DFT results

According to r²SCAN+U, triclinic CoMnP₂O₇ (P1, #1) (remark: without LO-TO splitting) has a highest optical phonon frequency at Γ of 1109 cm-1.
According to PET-MAD-S 1.6 (machine-learned potential), LuCuCdAs2 (P3m1) (remark: without LO-TO splitting) has a highest optical phonon frequency at Γ of 214 cm-1.
According to PBEsol, tetragonal CaAg₂SiSe₄ (I-42m, #121) (remark: without LO-TO splitting) has a highest optical phonon frequency at Γ of 400 cm-1.
At the MACE-MPA-0 (machine-learned potential) level, orthorhombic Ti₃RuCN (Imm2, #44) (remark: without LO-TO splitting) shows a highest optical phonon frequency at Γ of 527 cm-1.
According to PBEsol, orthorhombic TaNbSi (Fmmm, #69) (remark: without LO-TO splitting) has a highest optical phonon frequency at Γ of 429 cm-1.
At the LDA level, tetragonal YInAl₂N₄ (I-4, #82) (remark: without LO-TO splitting) shows a highest optical phonon frequency at Γ of 692 cm-1.
According to r2SCAN, orthorhombic Sr₂MgS₃ (Pnma, #62) (remark: without LO-TO splitting) has a highest optical phonon frequency at Γ of 383 cm-1.
According to PET-OMat-S (machine-learned potential), TiVMo2O6 (R3) (+1.2% biaxial strain in the (0001) plane) (remark: without LO-TO splitting) has a highest optical phonon frequency at Γ of 606 cm-1.
According to rev-vdW-DF2, tetragonal NbAu (P4/nmm, #129) (remark: without LO-TO splitting) has a highest optical phonon frequency at Γ of 233 cm-1.
At the PBEsol level, trigonal SrAg₂Se₂ (P-3m1, #164) (remark: without LO-TO splitting) shows a highest optical phonon frequency at Γ of 167 cm-1.
According to r2SCAN, K3NaBe2F8 (P-3m1) (remark: has imaginary modes; without LO-TO splitting) has a highest optical phonon frequency at Γ of 940 cm-1.
According to PET-OMat-S (machine-learned potential), tetragonal MgCu₂SiTe₄ (I-42m, #121) (remark: without LO-TO splitting) has a highest optical phonon frequency at Γ of 347 cm-1.
At the Stillinger-Weber (force field) level, monoclinic Hg₃ZnTe₄ (Pm, #6) (-2.4% uniaxial strain parallel to [100]) (remark: without LO-TO splitting) shows a highest optical phonon frequency at Γ of 257 cm-1.
At the PBEsol level, hexagonal V₄SnC₂Se (P-6m2, #187) (remark: without LO-TO splitting) shows a highest optical phonon frequency at Γ of 685 cm-1.
According to r²SCAN+D3(BJ), hexagonal NbSe₂ (P6₃/mmc, #194) (remark: without LO-TO splitting) has a highest optical phonon frequency at Γ of 314 cm-1.
At the rVV10 level, At2Br (C2) (remark: without LO-TO splitting) shows a highest optical phonon frequency at Γ of 148 cm-1.